Calculated properties

- monoclinic Cu4Ag2Au5 (C2/m): r²SCAN mean Bader charge (Cu) 0.32 e, mean Bader charge (Ag) 0.12 e, mean Bader charge (Au) -0.30 e